Task: estimate the r²SCAN result for Au4Pd2Hf (space group C2/m).
Answer: energy above the convex hull 71 meV atom⁻¹, atomization energy per atom 4.42 eV per atom, electronic DOS g(EF) 0.21 per eV per atom, unrenormalized Sommerfeld coefficient γ0 3.50 mJ/(mol K²), volumetric mass density 15.39 g/cm3 and formation energy E_f calculated with spin–orbit coupling (SOC) -0.398 eV per atom

Task: estimate the PBEsol+DMFT result for V3Ta3Se4 (space group Amm2).
Answer: electronic heat capacity coefficient 21.27 mJ/(mol K²)

Q: What does r²SCAN give for Sn8Au3Sr3 (space group C2/m)?
A: The energy above the convex hull is 101 meV atom⁻¹, the atomization energy per atom is 3.40 eV per atom, the electronic DOS g(EF) is 0.33 per eV per atom, the unrenormalized Sommerfeld coefficient γ0 is 10.9 mJ/(mol K²), the volumetric mass density is 7.98 g/cm3 and the formation energy E_f calculated with spin–orbit coupling (SOC) is -0.424 eV per atom.

Task: estimate the r²SCAN result for Ni8MnZr3 (space group R3m).
Answer: energy above the convex hull 12 meV atom⁻¹, atomization energy per atom 5.20 eV per atom, electronic DOS g(EF) 0.59 per eV per atom, unrenormalized Sommerfeld coefficient γ0 16.7 mJ/(mol K²) and volumetric mass density 8.30 g/cm3